First-principles data

When a complex of the Ga vacancy and a Zn atom occupying a Ga lattice site (V_Ga–Zn_Ga) in wurtzite gallium(III) nitride (P6_3mc, hexagonal) is calculated with HSE06 (remark: Zn_Ga–v_Ga can rearrange into a lower defect), the binding energy (positive if they attract) (Fermi level at mid-gap) is -0.09 eV.
When a complex of an O antisite on the N site and a F atom occupying an O lattice site (O_N–F_O) in sinoite (disilicon dinitride oxide) is calculated with HSE06 (remark: the host may rearrange around F_O(0)), the binding energy (positive if they attract) (between neutral defects) is 3.41 eV.
We ran HSE06 on a complex of Cu at an interstitial site and a Ca atom occupying an Al lattice site (Cu_i–Ca_Al) in sapphire (aluminium oxide) (remark: the host may rearrange around Ca_Al–Cu_i(-2); the host may rearrange around Cu_i(-1)) and found that its binding energy (positive if they attract) (Fermi level at the conduction band's bottom) is 0.36 eV.
When a complex of a Si atom occupying a Zr lattice site and a Mg atom occupying a Zr lattice site (Si_Zr–Mg_Zr) in monoclinic zirconium oxide (P2_1/c, monoclinic) is calculated with PBE0 (remark: the host may rearrange around Mg_Zr–Si_Zr(0)), the binding energy (positive if they attract) (Mg_Zr(0) + Si_Zr(0) → Mg_Zr–Si_Zr(0)) is 1.03 eV.
When a complex of the Ge vacancy and a F atom occupying an O lattice site (V_Ge–F_O) in rutile germanium oxide (P4_2/mnm, tetragonal) is calculated with HSE06 (remark: F_O–v_Ge can rearrange into a lower defect; v_Ge can rearrange into a lower defect), the binding energy (positive if they attract) (F_O(+1) + v_Ge(-3) → F_O–v_Ge(-2)) is 2.46 eV.
When a complex of H at an interstitial site and a B atom occupying a Si lattice site (H_i–B_Si) in alpha-quartz silicon dioxide is calculated with r2SCAN (remark: B_Si–H_i(-2) is lower with its parts further apart; the host may rearrange around B_Si–H_i(-2)), the binding energy (positive if they attract) (B_Si(-1) + H_i(-1) → B_Si–H_i(-2)) is -1.23 eV.
We ran r2SCAN on a complex of a Si atom occupying a Hf lattice site and a Si atom occupying a Hf lattice site (Si_Hf–Si_Hf) in HZO (Pc, monoclinic) (an ordered alloy) (remark: the host may rearrange around Si_Hf–Si_Hf(+2)) and found that its binding energy (positive if they attract) (Si_Hf(+1) + Si_Hf(+1) → Si_Hf–Si_Hf(+2)) is 0.97 eV.
When F on O's site next to Sr on Hf's site in monoclinic HfO2 (P21/c) is calculated with HSE06, the binding energy (positive if they attract) (Fermi level at mid-gap) is 1.01 eV and the binding energy (positive if they attract) (Fermi level at the conduction band's bottom) is 0.81 eV.
When a complex of Li at an interstitial site and a substitutional Sn impurity (Li_i–Sn_Si) in diamond cubic silicon (Fd-3m, cubic) is calculated with r2SCAN, the binding energy (positive if they attract) (Sn_Si(0) + Li_i(+1) → Sn_Si–Li_i(+1)) is 0.06 eV.
When a complex of a Te atom occupying an As lattice site and a Si atom occupying a Ga lattice site (Te_As–Si_Ga) in CuAu-type InGaAs2 (an ordered alloy) is calculated with r2SCAN, the binding energy (positive if they attract) (Si_Ga(+1) + Te_As(+1) → Si_Ga–Te_As(+2)) is -0.45 eV.
We ran PBE0 on Al on Sn's site next to F on O's site in rutile SnO2 (P42/mnm) and found that its binding energy (positive if they attract) (Al_Sn(0) + F_O(+1) → Al_Sn–F_O(+1)) is 0.42 eV and its binding energy (positive if they attract) (Al_Sn(-1) + F_O(+1) → Al_Sn–F_O(0)) is 0.80 eV.
We ran HSE06 on a complex of H at an interstitial site and an Al atom occupying a Si lattice site (H_i–Al_Si) in beta-silicon nitride and found that its binding energy (positive if they attract) (Fermi level at the valence band's top) is 0.34 eV, its binding energy (positive if they attract) (Fermi level at mid-gap) is 0.94 eV, its binding energy (positive if they attract) (Fermi level at the conduction band's bottom) is -0.44 eV and its binding energy (positive if they attract) (between neutral defects) is 4.30 eV.
We ran HSE06 on a complex of the B vacancy and a Be atom occupying a B lattice site (V_B–Be_B) in cubic boron nitride (F-43m, cubic) (remark: Be_B–v_B(-3) may not be converged; Be_B–v_B can rearrange into a lower defect) and found that its binding energy (positive if they attract) (Be_B(-1) + v_B(-2) → Be_B–v_B(-3)) is -1.08 eV.
When a complex of an O atom occupying a N lattice site and a Ge atom occupying an Al lattice site (O_N–Ge_Al) in wurtzite aluminum nitride is calculated with r2SCAN, the binding energy (positive if they attract) (Ge_Al(+1) + O_N(+1) → Ge_Al–O_N(+2)) is -1.11 eV, the binding energy (positive if they attract) (Ge_Al(-1) + O_N(+1) → Ge_Al–O_N(0)) is 2.27 eV and the binding energy (positive if they attract) (Ge_Al(-1) + O_N(-1) → Ge_Al–O_N(-2)) is 1.92 eV.
When a complex of H at an interstitial site and a P atom occupying a Se lattice site (H_i–P_Se) in 2H-tungsten diselenide (P6_3/mmc, hexagonal) is calculated with HSE06, the binding energy (positive if they attract) (P_Se(-1) + H_i(+1) → P_Se–H_i(0)) is 1.46 eV.